DFT results

| Compound | Symmetry | Case | Method | Result |
|---|---|---|---|---|
| Nb₂Te₃S | P3m1, no. 156 | - | r2SCAN+rVV10 | EFG Vzz (S) -1.64 ×10²¹ V/m²; electric field gradient asymmetry η at the sulfur nucleus 0.00; magnitude of the S quadrupole coupling constant 2.75 MHz; max. NQR freq. (S) 1.37 MHz |
| Mg₃BN₃ | P4/mmm, no. 123 | -1.2% strain applied along the [001] axis | LDA | computed minimum direct band gap 0.367 eV |